Computed values

Sn2CdBeAs4 in I-42m, free holes by HSE06 with spin–orbit coupling → maximum power factor divided by relaxation time at 300 K 8.1 ×10¹⁰ W/(m K² s), maximum power factor divided by relaxation time at 600 K 28 ×10¹⁰ W/(m K² s), maximum power factor divided by relaxation time at 900 K 53 ×10¹⁰ W/(m K² s)
Ga2Pd3Y3 in Cmcm by r2SCAN → reflectance dip wavelength 440 nm, reflectivity at the dip wavelength 37 %
Ca2AlGe3 in Pnma by r2SCAN → avg. Bader charge (Ca) 1.39 e, avg. Bader charge (Al) 1.57 e, avg. Bader charge (Ge) -1.45 e
F-43m gallium antimonide (100) covered by Pm-3m Pd3Sn(100) by r2SCAN+rVV10 (remark: this method failed a lab check: work of separation) → interface separation energy 2.93 J m⁻²
I4/mmm tungsten disilicide (110) covered by R-3m bismuth(0001) by r2SCAN+rVV10 → interface separation energy 1.50 J m⁻², shortest distance across the interface 2.81 Å, work function of Bi minus that of WSi2 -0.214 eV
CuCaCsH4 in P21/m by r2SCAN → energy separation between the two highest valence bands 0.14 eV
Zn0.1875Cd0.8125Se/Hg0.3125Cd0.1875Mg0.5Se on Zn0.125Cd0.875Se(001) by HSE06 with spin–orbit coupling → conduction band offset (Hg0.3125Cd0.1875Mg0.5Se relative to Zn0.1875Cd0.8125Se) 0.0600 eV, valence band offset (Zn0.1875Cd0.8125Se relative to Hg0.3125Cd0.1875Mg0.5Se) 0.160 eV, calculated energy gap of Zn0.1875Cd0.8125Se 1.48 eV, calculated energy gap of Hg0.3125Cd0.1875Mg0.5Se 1.70 eV
GaLa3Br3 in Pm-3m by r2SCAN+rVV10 → 5d orbital population per La atom (occupied states) 2.0, normalized first moment of the occupied La 5d projected density of states about E_F -2.73 eV, 4f orbital population per La atom (occupied states) 0.1, normalized first moment of the occupied La 4f projected density of states about E_F -2.61 eV, 4s orbital population per Ga atom (occupied states) 1.2, normalized first moment of the occupied Ga 4s projected density of states about E_F -5.84 eV